Computed values

DFT-r2SCAN gives the Y-Ni-Pt compound YNi4Pt [Cmmm] an elastic constant (C44) of 66.6 GPa, an elastic constant (C55) of 84.7 GPa and an elastic constant (C66) of 79.5 GPa.

r2SCAN with HSE06 band edges gives an interstitial H atom in magnesium orthogermanate [Pnma] (in the growth that favours it most) a formation energy with Fermi level in mid gap of 0.74 eV.

r2SCAN+rVV10 gives C5H5AgClN5O4 [P-1] a formation energy of -0.07 eV/atom.

r2SCAN+U predicts that cesium thorium plutonium oxide (Cs2ThPu3O12) [R-3] has a quadrupole coupling size (Th) of 181 MHz and a highest NQR line (Th) of 54.3 MHz.

DFT-r2SCAN predicts that rubidium calcium iron chloride (RbCaFe2Cl8) [C2/m] has a Curie temperature of 7.1 K, a mean field temperature of 12 K and a Curie Weiss temperature of 12 K.

SCAN0 gives tin nickel fluoride (Sn2NiF6) [P-3] a net magnetic moment of 0.22 μB/atom.

DFT-r2SCAN predicts that Y2Zn [I4/mmm] has a nearest neighbours (Y–Zn) of 3.08 Å.

r2SCAN+SOC gives holes in the valence band of AlAg2BSe4 [I-4] a Seebeck coefficient at 600 K (doping 1e+18 per cm³) of 743 μV/K, a Seebeck coefficient at 600 K (doping 1e+19 per cm³) of 545 μV/K, a Seebeck coefficient at 600 K (doping 1e+20 per cm³) of 349 μV/K and a Seebeck coefficient at 600 K (doping 1e+21 per cm³) of 166 μV/K.

r2SCAN+rVV10 shifted to the HSE06 gap gives IrSeI [C2/m] a calculated onset above band gap of 0.15 eV, an onset of direct absorption at 10 per μm of 2.07 eV, a direct absorption at 589 nm of 12 per μm and an efficiency of an ideal solar cell 0.5 μm thick by direct absorption of 25.1 %.

HSE06+D3 predicts that a freestanding sheet of ordered Hf0.25Zr0.75Se2 [R-3m] (1 layer) has a mean distance to the nearest neighbour of 2.673 Å, a height between the outermost atoms of 3.136 Å and a lattice constant a of 7.545 Å.

DFT-HSE06 gives orthorhombic BiSbSe3 a calculated band gap of 1.34 eV.

DFT-r2SCAN predicts that strontium gallium fluoride (SrGaF6) [R-3m] (remark: elastically unstable) has a density of 4.46 g/cm³.

optB88-vdW gives the Y-Ag-Al compound YAg8Al4 [C2/m] a density of states within about 0.4 eV of the Fermi level of 0.343 states/eV per atom.

DFT-r2SCAN predicts that a (31-42)-oriented surface of Sr6YRhB6O18 [R-3] (top layer Sr (out of Sr2BO), then O, half a plane of O, half a plane of O, SrBO (out of Sr2BO) and SrB2O3) has a surface energy of 1.22 J/m2.

DFT-HSE06 predicts that CaGe(BO3)2 [R-3] has a calculated least direct gap of 6.94 eV and a calculated band gap with spin-orbit coupling of 6.70 eV.

derived from AMSET without the carriers' screening of phonons (r2SCAN's bands fitted to HSE06's, with spin-orbit coupling), and from the phonons' Boltzmann equation (r2SCAN+rVV10) predicts that ZnCdSeS [R3m] has a peak figure of merit with holes at 600 K for the lattice scaled from 300 K of 0.13.